DFT results

## triclinic BiCuS (P1), at 300 K
DFT-r2SCAN results
100 × F_cubic/F_harmonic at classical thermal displacements: 28
four-phonon percentage of the total scattering rate of heat-carrying phonons: 25
percentage of κ_lat carried by phonon coherences: 11